First-principles data

compound; symmetry; case; functional; result
Mo₃Ir; P2/m; -; PET-OMat-S (machine-learned potential); average volume per atom 15 A^3/atom
Ag₂CdPbS₂Se₂; Fmm2; -; DFT-PBEsol; average DOS within approximately ±0.2 eV of the Fermi level 0.224 states/eV per atom
La₄SnBiSe₂; P2/m; -; r²SCAN+rVV10; "shear modulus of elasticity 33.6 GPa; Young's modulus (Y) 84.8 GPa; Poisson coefficient 0.26; density 6.73 g/cm3; bulk modulus 59.7 GPa; elastic anisotropy (universal index) 1.6"
GdY3O6; C2; -; DFT-r2SCAN; magnetic moment per atom 0.0 μB/atom
SrAu₂(SO₄)₄; C2/c; -; DFT-r2SCAN; "calculated direct band gap 2.28 eV; calculated band gap with SOC 2.27 eV"
cuprostibite (Cu₂Sb); -; -; DFT-r2SCAN; "√⟨u²⟩ per Cartesian component for Cu at 298 K 0.109 Å; √⟨u²⟩ per Cartesian component for Sb at 298 K 0.091 Å"
Hf₄S₅SeTe₂; Pm; 2D form, layer count 1; r²SCAN+D3(BJ); calculated energy band gap 0.3 eV
Rb3TlBr4; I4/mmm; -; DFT-HSE06; "calculated direct band gap 4.26 eV; calculated band gap with SOC 3.65 eV; calculated direct band gap with SOC 3.65 eV"